Computed values

compound & space group & method & remark & result \\
\hline
Mn$_6$O$_7$F$_5$ & P1 & r2SCAN+U shifted to the HSE06 gap & - & calculated E$_{onset}$ − E$_g$ 0.41 eV; direct optical absorption onset E$_{onset}$ at 10 μm⁻¹ 1.46 eV; optical absorption coefficient for vertical transitions at a wavelength of 589 nm 20 per μm; ideal PCE at 0.5 μm absorber thickness (direct transitions only) 21.0 % \\
Li$_6$WP$_4$ & P6$_3$mc & r2SCAN shifted to the HSE06 gap & - & calculated E$_{onset}$ − E$_g$ 0.14 eV; direct optical absorption onset E$_{onset}$ at 10 μm⁻¹ 1.99 eV; optical absorption coefficient for vertical transitions at a wavelength of 589 nm 9.5 per μm; ideal PCE at 0.5 μm absorber thickness (direct transitions only) 23.0 % \\
Rb$_2$Mg$_2$BiAs & P4mm & r2SCAN+rVV10 shifted to the HSE06 gap & - & calculated E$_{onset}$ − E$_g$ 0.14 eV; direct optical absorption onset E$_{onset}$ at 10 μm⁻¹ 2.52 eV; optical absorption coefficient for vertical transitions at a wavelength of 589 nm 5.2 per μm; ideal PCE at 0.5 μm absorber thickness (direct transitions only) 27.4 % \\
HgRuF5 & C2/c & r2SCAN+rVV10 shifted to the HSE06 gap & - & calculated E$_{onset}$ − E$_g$ 0.21 eV; direct optical absorption onset E$_{onset}$ at 10 μm⁻¹ 1.98 eV; ideal PCE at 0.5 μm absorber thickness (direct transitions only) 22.3 % \\
YBiTe3 & R3m & r2SCAN+rVV10 shifted to the HSE06 gap & - & calculated E$_{onset}$ − E$_g$ 0.00 eV; direct optical absorption onset E$_{onset}$ at 10 μm⁻¹ 1.68 eV; optical absorption coefficient for vertical transitions at a wavelength of 589 nm 27 per μm; ideal PCE at 0.5 μm absorber thickness (direct transitions only) 32.8 % \\
Tb$_7$FeI$_{12}$ & R$\bar{3}$ & r2SCAN+rVV10 shifted to the HSE06 gap & 4f levels left out & calculated E$_{onset}$ − E$_g$ 0.18 eV; direct optical absorption onset E$_{onset}$ at 10 μm⁻¹ 2.32 eV; optical absorption coefficient for vertical transitions at a wavelength of 589 nm 5.1 per μm; ideal PCE at 0.5 μm absorber thickness (direct transitions only) 9.0 % \\
C19H15ClN2O & P-1 & r2SCAN+rVV10 shifted to the HSE06 gap & - & calculated E$_{onset}$ − E$_g$ 0.01 eV; direct optical absorption onset E$_{onset}$ at 10 μm⁻¹ 3.04 eV; optical absorption coefficient for vertical transitions at a wavelength of 589 nm 0.00 per μm; ideal PCE at 0.5 μm absorber thickness (direct transitions only) 3.3 % \\
Cs2Ag2UTe4 & C2/m & r2SCAN+rVV10 shifted to the HSE06 gap & - & calculated E$_{onset}$ − E$_g$ 0.46 eV; direct optical absorption onset E$_{onset}$ at 10 μm⁻¹ 2.15 eV; optical absorption coefficient for vertical transitions at a wavelength of 589 nm 7.5 per μm; ideal PCE at 0.5 μm absorber thickness (direct transitions only) 20.3 % \\
AlCrTaO6 & P42nm & r2SCAN+U shifted to the HSE06 gap & - & calculated E$_{onset}$ − E$_g$ 0.02 eV; direct optical absorption onset E$_{onset}$ at 10 μm⁻¹ 2.17 eV; optical absorption coefficient for vertical transitions at a wavelength of 589 nm 7.4 per μm; ideal PCE at 0.5 μm absorber thickness (direct transitions only) 28.1 % \\
RbHgF$_4$ & C2/c & r2SCAN shifted to the HSE06 gap & - & calculated E$_{onset}$ − E$_g$ 0.01 eV; direct optical absorption onset E$_{onset}$ at 10 μm⁻¹ 2.35 eV; optical absorption coefficient for vertical transitions at a wavelength of 589 nm 0.00 per μm; ideal PCE at 0.5 μm absorber thickness (direct transitions only) 4.9 % \\